Calculated properties

InSbS2Se (P21/m)
functional: PET-MAD-S 1.6+D3(BJ) (machine-learned potential)
cell volume: 259.1 Å³
number of atoms in the cell: 10

mercuric molybdate (I41/a)
functional: DFT-r2SCAN
cell volume: 311.8 Å³
number of formula units Z: 4

Zr3Ga2 intermetallic (P4/mbm)
functional: MACE-MPA-0 (machine-learned potential)
cell volume (Z = 2): 201.8 Å³

CsGaH2 (cesium gallium hydride) (Cmcm)
functional: DFT-r2SCAN
cell volume (16 atoms): 360.6 Å³
volume per atom: 22.54 Å³

Sr2CuS2O (Immm)
functional: DFT-r2SCAN
cell volume (Z = 2): 245.1 Å³
volume per atom: 20.43 Å³

SrSbVO5 (P-1)
functional: DFT-HSE06
cell volume: 259.7 Å³
number of formula units Z: 2

PbTiI6 (lead titanium iodide) (R3)
functional: PBE+D3(BJ)
cell volume (hexagonal axes, 24 atoms): 919.5 Å³

MgNiTc2O6 (magnesium nickel technetium oxide) (R3)
functional: r2SCAN+U
cell volume (hexagonal axes): 315.3 Å³
number of atoms in the cell: 30